Q: What does HSE06 hybrid DFT give for Mn2NiLi5O8 (No. 12)?
A: The calculated electronic band gap is 2.70 eV.

Task: estimate the HSE06 hybrid DFT result for Na3Ba3As2Bi (No. 189) (pressure: 1.5 GPa).
Answer: calculated electronic band gap 1.37 eV